Rb4CuCdSnSb (space group Pmma) / evGW0 from r2SCAN / minimum direct band gap (evGW0): 1.09 eV